formula  space group  theory  result
lanthanum manganese cobalt arsenide (La2MnCo3As4)  P-4m2  DFT (PBEsol)  volume of the unit cell 165.1 Å³; number of formula units Z 1
tetragonal ZrO2  -  DFT (PBEsol)  unit-cell volume (6 atoms) 66.59 Å³; volume per atom 11.10 Å³
cerium scandium sulfide (CeScS2)  Fd-3m  DFT (PBE)  unit-cell volume 1304 Å³; number of atoms in the cell 64
CaRhN  P42/mmc  r2SCAN meta-GGA  volume of the conventional unit cell (6 atoms) 96.24 Å³; volume per atom 16.04 Å³
Zr2V3Si3B  Cmcm  r2SCAN meta-GGA  unit-cell volume 507.6 Å³; number of atoms in the cell 36
La4Cu2O  I4/mmm  optB86b-vdW+U  cell volume (Z = 2) 352.0 Å³; volume per atom 25.14 Å³
Mg2CdZnS2O2  Pm  revTPSS  volume of the unit cell 137.4 Å³; number of formula units Z 1
Ta3Al3C5  P63/mmc  DFT (PBEsol)  volume of the unit cell 243.0 Å³; number of atoms in the cell 22
CuAl2 intermetallic  P-62m  r2SCAN meta-GGA  unit cell volume (9 atoms) 128.2 Å³; volume per atom 14.24 Å³
zinc iron chromium oxide (ZnFeCr4O8)  F-43m  r2SCAN meta-GGA  unit cell volume (56 atoms) 579.0 Å³
tantalum silicide (TaSi)  Fm-3m  optB88-vdW  volume of the conventional unit cell 136.9 Å³; number of formula units Z 4; volume per atom 17.11 Å³
Zn3SeTe2  P-3m1  SevenNet-l3i5 (machine-learned potential)  cell volume V (Z = 1) 134.7 Å³